DFT results

- orthorhombic Bi2O5Ti (Cmc2_1): r2SCAN, harmonic, at constant volume C_V(298 K) from r2SCAN harmonic phonons 160.8 J/(mol K)
- trigonal Fe8TiW3 (P3m1): DFT-r2SCAN distance to the convex hull 132 meV per atom, crystal binding energy relative to isolated atoms 5.42 eV per atom, D(E_F) 0.87 per eV per atom, bare electronic specific heat coefficient γ 24.6 mJ/(mol K²), mass density 11.17 g/cm^3, formation energy per atom including spin-orbit coupling 0.082 eV per atom
- monoclinic MgS6Y5 (C2/m): DFT-r2SCAN distance to the convex hull 47 meV per atom, crystal binding energy relative to isolated atoms 5.46 eV per atom, D(E_F) 0.34 per eV per atom, bare electronic specific heat coefficient γ 9.7 mJ/(mol K²), mass density 4.44 g/cm^3
- AgAu5In (C2/c): DFT-r2SCAN distance to the convex hull 60 meV per atom, crystal binding energy relative to isolated atoms 3.25 eV per atom, D(E_F) 0.31 per eV per atom, bare electronic specific heat coefficient γ 5.18 mJ/(mol K²), mass density 14.86 g/cm^3, formation energy per atom including spin-orbit coupling -0.053 eV per atom
- Ni3In7:Sn (4 Sn_In per 14 In sites): DFT-r2SCAN relative formation volume ΔV_f/V_elements -10.5 %, Δ_fH -0.171 eV/atom, energy relative to competing phases 0.0081 eV/atom
- cubic CdLu2S4 (Fd-3m): DFT-r2SCAN heat capacity C_v at 50 K 51.1 J/(mol K), heat capacity C_v at 100 K 102.2 J/(mol K), heat capacity C_v at 200 K 147.7 J/(mol K), heat capacity C_v at 298 K 161.7 J/(mol K), heat capacity C_v at 600 K 171.5 J/(mol K), heat capacity C_v at 1000 K 173.6 J/(mol K)
- orthorhombic Al3CaNi2 (Cmcm): DFT-r2SCAN distance to the convex hull 18 meV per atom, crystal binding energy relative to isolated atoms 4.24 eV per atom, D(E_F) 0.43 per eV per atom, bare electronic specific heat coefficient γ 6.06 mJ/(mol K²), mass density 4.00 g/cm^3
- monoclinic O4SnZr (P2/c): r2SCAN, harmonic ratio of the frequencies just above and just below the lowest phonon gap in r2SCAN (1 for a gapless spectrum) 1, zero-point energy E_ZP from r2SCAN phonons 68.8 meV per atom, phonon entropy at 298 K calculated with r2SCAN 108.0 J/(mol K)